DFT results

beta-TeI (C2/m) / rev-vdW-DF2 / binding energy of chains: 265 meV/Å / free chain's energy above the lowest solid: 265 meV/Å